First-principles data

SrAsF$_5$ (Pbcm, orthorhombic); r²SCAN; nearest neighbours (As–F) 1.80 Å; nearest neighbours (Sr–F) 2.49 Å
Cs$_3$InS$_3$ (C2/m, monoclinic); r2SCAN+rVV10; electrons per atom (filled shells, Cs 5p) 5.9; band centre from the valence band top (filled shells, Cs 5p) -7.72 eV; electrons per atom (filled shells, In 5s) 0.9; band centre from the valence band top (filled shells, In 5s) -5.50 eV; electrons per atom (filled shells, In 5p) 1.6; electrons per atom (filled shells, S 3p) 5.1